First-principles data

DD-RSH-CAM gives a P-on-Se substitution in monoclinic LaSe2 (P21/c, No. 14) (4e site (0.5, 0.68, 0.38)) an acceptor ionization energy (0/-) of 0.00 eV and a (0/-) acceptor level below the conduction band of 0.58 eV.
r2SCAN+rVV10 gives monoclinic CsF2ITl2 (P21/m, No. 11) an average volume of cesium atoms by Bader partitioning of 34.9 Å^3, an average volume of thallium atoms by Bader partitioning of 31.5 Å^3, an average volume of iodine atoms by Bader partitioning of 51.6 Å^3 and an average volume of fluorine atoms by Bader partitioning of 15.8 Å^3.
r2SCAN meta-GGA gives CO2 (P42/mnm) (at 4 GPa) a theoretical smallest direct gap of 7.775 eV.
r2SCAN meta-GGA predicts that SrBiO(AsO4) (P-1) (at 300 K) has a median mean free path (MFP) of heat-conducting phonons of 28 nm, a median heat-carrier speed of 2.2 km s⁻¹ and a τ_median of heat-conducting phonons of 12 ps.
r2SCAN meta-GGA predicts that monoclinic Mo6Nb2W (C2/m, No. 12) has an imaginary part of the interband dielectric function at 0.5 eV of 36, an imaginary part of the interband dielectric function at 0.75 eV of 24, an imaginary part of the interband dielectric function at 1 eV of 32, an imaginary part of the interband dielectric function at 1.25 eV of 35, an imaginary part of the interband dielectric function at 1.5 eV of 34 and an imaginary part of the interband dielectric function at 2 eV of 28.
r2SCAN shifted to the HSE06 gap + SOC gives CaYbI4 (P2/m) a static refractive index n(0) of 1.92, an optical dielectric constant of 3.68, a real part of the complex refractive index at 589 nm of 2.01, a long-wavelength Δn of 0.077, a Δn(589 nm) of 0.139 and a photon energy hν at the 1 per micron onset of direct absorption of 2.52 eV.
PBEsol+DMFT predicts that hexagonal AlMg2Ru (P63/mmc, No. 194) has a largest screened d-shell local moment in the paramagnetic phase of 0.063 Bohr magnetons, a maximum short-time (τ = 0) d-shell moment of 1.297 Bohr magnetons and a mass enhancement m*/m of 1.083.
r2SCAN+rVV10 gives orthorhombic CsCuS4Sm2 (Cmcm, No. 63) (remark: 4f levels left out) an E above hull of 0.0 meV atom⁻¹ and a volumetric mass density of 5.20 g/cc.